crystal; space group; system; functional; result
orthorhombic Y2HfNiCu2Al3; Amm2, No. 38; -; DFT-r2SCAN; "EFG Vzz (Ni) -2.18 ×10²¹ V/m²; asymmetry parameter of the electric field gradient at Ni 0.44; magnitude of e²qQ/h at the Ni site 8.52 MHz; highest-frequency Ni NQR line 4.40 MHz; EFG Vzz (Cu) 1.95 ×10²¹ V/m²; asymmetry parameter of the electric field gradient at Cu 0.09"
monoclinic HfO2; P2_1/c, No. 14; valence-band holes; r2SCAN with spin–orbit coupling; "thermopower at 900 K for a doping level of 1e+18 cm⁻³ 793 uV/K; thermopower at 900 K for a doping level of 1e+19 cm⁻³ 594 uV/K; thermopower at 900 K for a doping level of 1e+20 cm⁻³ 396 uV/K; thermopower at 900 K for a doping level of 1e+21 cm⁻³ 200 uV/K"
rhombohedral CsUI6; R-3, No. 148; -; r2SCAN+U shifted to the HSE06 gap; "index of refraction at 589 nm for light polarized perpendicular to the c-axis 2.08; refractive index along the c axis at 589 nm 2.43"
orthorhombic ScCoSn; Pnma, No. 62; -; r2SCAN, with independent particles; "k (film, λ = 365 nm) 2.23; film RI at 365 nm 2.77"
monoclinic Ti4GeAs7; Pm, No. 6; -; DFT-r2SCAN; "titanium 3d density of states at the Fermi energy per eV per titanium atom 0.42; germanium 4s density of states at the Fermi energy per eV per germanium atom 0.031; germanium 4p density of states at the Fermi energy per eV per germanium atom 0.070; arsenic 4s density of states at the Fermi energy per eV per arsenic atom 0.019; arsenic 4p density of states at the Fermi energy per eV per arsenic atom 0.13"
orthorhombic Cd2SnSiAs4; Aem2, No. 39; -; DFT-PBEsol; volume 26 Å³/atom
monoclinic RbIrO4; C2/c, No. 15; -; r2SCAN shifted to the HSE06 gap; "refractive index in the long-wavelength limit 2.15; electronic contribution to the dielectric constant 4.62; index of refraction at 589 nm 2.30; birefringence in the long-wavelength limit 0.433; double refraction for 589 nm light 0.505; threshold energy for direct absorption of 1 per micrometer 2.02 eV"
Cs2RbEuCl6; R-3m; -; r2SCAN+rVV10; "effective density of states at the valence band edge at room temperature 2.3e+20 cm^-3; E(VB) − E(VB−1) in the spin channel of the valence-band maximum 0.00 eV; energy offset to the valence-band maximum of the other spin channel 0.34 eV"